Simulation summary

V2Al3 (P4/m)
functional: r2SCAN
M_tot per f.u.: 0.00 μB

BiCuOTe (P4/nmm)
functional: r²SCAN+D4
M_tot per f.u.: 0.00 μB

RbGdHfO4 (P-421m)
functional: r2SCAN
remark: the magnetic order is undecided
M_tot per f.u.: 0.00 μB

MnAl3Ge (Cmcm)
functional: r2SCAN
M_tot per f.u.: 0.00 μB

CsNa2YBi2 (P-4)
functional: r2SCAN
M_tot per f.u.: 0.00 μB

LuScMn2Ru2Ge4 (C222)
functional: optPBE-vdW
remark: another spin order may be lower
M_tot per f.u.: 5.59 μB

MgTa2Mn (I4/mmm)
functional: r2SCAN
M_tot per f.u.: 0.00 μB

MnSe (P-3m1)
functional: TPSSh
M_tot per f.u.: 0.00 μB